compound, symmetry, system, functional, result
Mo2N (molybdenum nitride), P-31m, -, r²SCAN, lowest optical-branch frequency at the BZ center (negative for an imaginary mode) 134.8 cm^-1
B3PSb2, P3m1, -, PET-OMat-S (machine-learned potential), lowest optical-branch frequency at the BZ center (negative for an imaginary mode) 86.61 cm^-1
In4AsPSb2, I-4, "+2% uniaxial strain along [001], other dimensions held", r²SCAN, lowest optical-branch frequency at the BZ center (negative for an imaginary mode) 49.85 cm^-1
CaMgSe2, R-3m, -, r²SCAN, "lowest optical-branch frequency at the BZ center (negative for an imaginary mode) 116.5 cm^-1; direction-averaged lattice contribution to the thermal conductivity at 300 K 5.746 W/(m K); κ_ph(300 K) perpendicular to the c axis 5.365 W/(m K); lattice contribution to the c-axis thermal conductivity at 300 K 6.507 W/(m K); κ_l,avg (300 K, no isotope scattering) 6.016 W/(m K)"
PSF3, Pmn2_1, -, optPBE-vdW, lowest optical-branch frequency at the BZ center (negative for an imaginary mode) 32.99 cm^-1
AlB2N3, Imm2, -, r²SCAN, "lowest optical-branch frequency at the BZ center (negative for an imaginary mode) 367.7 cm^-1; direction-averaged lattice contribution to the thermal conductivity at 300 K 144.7 W/(m K); κ_l,avg (300 K, no isotope scattering) 154.1 W/(m K)"
intermetallic Ir5In, P-62m, -, PET-OMAD-S (machine-learned potential), lowest optical-branch frequency at the BZ center (negative for an imaginary mode) 107.9 cm^-1
FeNi2ZnN (iron nickel zinc nitride), P4/mmm, -, r²SCAN, lowest optical-branch frequency at the BZ center (negative for an imaginary mode) 140.8 cm^-1